Simulation summary

Within DFT (r2SCAN), PdCuZn2 (space group Pmmn) is found to have a unscreened plasma energy of free electrons of 8.08 eV, a least unscreened plasma energy over polarisations of 6.87 eV, a lowest plasmon of 12.05 eV, a plasmonic quality −ε1/ε2 at 633 nm of 1.8, a sunlight absorbed by an opaque piece of 22 % and a daylight through a 10 nm film of 45 %. Within mBEEF, V4C3Si (space group P63/mmc) (remark: doubtful: it includes the strain energy of another functional's geometry) is found to have a formation energy of -0.5 eV per atom. N at the O position next to Hf at the Y position in bixbyite yttrium sesquioxide was studied in DFT (r2SCAN), where its binding energy (positive if they attract) (Hf_Y(+1) + N_O(+2) → Hf_Y–N_O(+3)) equals -0.37 eV, its binding energy (positive if they attract) (Hf_Y(+1) + N_O(0) → Hf_Y–N_O(+1)) equals 0.33 eV, its binding energy (positive if they attract) (Hf_Y(+1) + N_O(-1) → Hf_Y–N_O(0)) equals 0.70 eV and its binding energy (positive if they attract) (Hf_Y(0) + N_O(-1) → Hf_Y–N_O(-1)) equals 0.45 eV. ordered Hf0.2Ti0.8Se2 (space group P-3m1, no. 164) was studied in r2SCAN+rVV10, where its shear modulus equals 25 GPa and its Young's modulus equals 61 GPa.